Computed values

BaAl2 (Imma); r2SCAN meta-GGA; mean imaginary part of the interband dielectric function from 800 to 2500 nm 25
CaIrAl4 (Pmma); r2SCAN meta-GGA; calculated band gap including spin-orbit coupling 0.00 eV
K2TiMo3O12 (R-3m); HSE06 hybrid DFT; calculated direct band gap 3.18 eV; calculated band gap including spin-orbit coupling 3.11 eV
LiMnVF6 (P321); r²SCAN+U; manganese site moment 4.25 μB; vanadium site moment -1.52 μB